{"formula": "CsSbSe2", "sg": "P2/c", "xc": "DFT-PBE", "unit cell volume (Z = 4) [Å³]": 675.8}
{"formula": "FrMn5Te8", "sg": "C2/m", "xc": "r2SCAN+rVV10", "unit cell volume [Å³]": 795.8, "number of formula units Z": 2, "volume per atom [Å³]": 28.42}
{"formula": "fluorite-type PtSn2", "xc": "DFT-r2SCAN", "unit-cell volume [Å³]": 273.6, "number of atoms in the cell": 12}
{"formula": "GeSiO4", "sg": "F222", "xc": "DFT-PBEsol", "volume of the unit cell [Å³]": 229.9, "number of formula units Z": 4, "volume per atom [Å³]": 9.580}
{"formula": "CuCd3", "sg": "P63/mmc", "xc": "DFT-r2SCAN", "volume of the conventional unit cell [Å³]": 146.6, "number of atoms in the cell": 8}
{"formula": "Ti3GaN", "sg": "Pm-3m", "xc": "DFT-r2SCAN", "volume of the unit cell (5 atoms) [Å³]": 68.50}
{"formula": "Cs2ZnGe3Se8", "sg": "P212121", "xc": "r2SCAN0", "volume of the unit cell (56 atoms) [Å³]": 1775}
{"formula": "YNi2Ge", "sg": "R-3m", "xc": "DFT-PBEsol", "cell volume V (hexagonal axes) [Å³]": 193.5, "number of atoms in the cell": 12}